First-principles data

Zn3STe2 in Imm2 by PET-MAD-S 1.6 (machine-learned potential) → unit cell volume (12 atoms) 302.9 Å³
C₇H₈N₄Te in P2₁ by MACE-MPA-0+D3(BJ) (machine-learned potential) → unit cell volume 455.0 Å³, number of atoms in the cell 40
Zr₃W₃Sb₄Te₁₀ in R3m by r2SCAN+rVV10 → unit cell volume (hexagonal axes, Z = 3) 1460 Å³
Zr₂Co₁₂Si₇ in P6̄ by DFT (r2SCAN) → unit cell volume (21 atoms) 250.1 Å³
MgNiH3 in Pm-3m by SevenNet-0 (machine-learned potential) → unit cell volume (5 atoms) 37.29 Å³, volume per atom 7.458 Å³
fluorite-type Al₂Cu in Fm3̄m by PET-OMAD-S (machine-learned potential) → unit cell volume 187.9 Å³, number of formula units Z 4
Cu2ZrAs2 in P-3m1 by DFT (PBEsol) → unit cell volume 83.38 Å³, number of formula units Z 1
Sr₂CaPd₃Si₆ in C2/m by HISS → unit cell volume 484.7 Å³, number of atoms in the cell 24
NiAl4Pb in P4/mmm by TM → unit cell volume (Z = 1) 113.6 Å³
Mn2BS4 in Fd-3m by DFT (PBE) → unit cell volume (Z = 8) 773.9 Å³
C15 ZrW₂ by DFT (PBEsol) → unit cell volume (Z = 8) 435.3 Å³, volume per atom 18.14 Å³
BaYb₂NiO₅ in Immm by hybrid DFT (HSE06) (remark: doubtful: the pseudopotential, basis or grid may have caused an error) → unit cell volume (18 atoms) 234.8 Å³
CsYMgTe₂Se in Cmcm by r2SCAN+rVV10 → unit cell volume (24 atoms) 826.1 Å³
HgCd₂PoSe₂ in Imm2 by DFT (r2SCAN) → unit cell volume (12 atoms) 383.8 Å³, volume per atom 31.98 Å³
ZnS in P6₃/mmc by DFT (r2SCAN) → unit cell volume (4 atoms) 65.62 Å³
Hf2BSe in R3m by DFT (r2SCAN) → unit cell volume (hexagonal axes) 203.1 Å³, number of formula units Z 3